Calculated properties

formula  space group  functional  result
Cr2W3O12  #148  r²SCAN+U  sizes of spin moments (with spin-orbit coupling, Cr) 2.38 μB
CaYSb  #139  r²SCAN+rVV10  sizes of spin moments (with spin-orbit coupling, Y) 0.16 μB; net spin moment (with spin-orbit coupling) 0.54 μB per formula unit
K2Pa2Te5  #64  r²SCAN+rVV10  sizes of spin moments (with spin-orbit coupling, Pa) 0.87 μB; net spin moment (with spin-orbit coupling) 1.86 μB per formula unit
Ni6Ir2Ga  #2  DFT-r2SCAN  sizes of spin moments (with spin-orbit coupling, Ir) 0.34 μB; net spin moment (with spin-orbit coupling) 3.74 μB per formula unit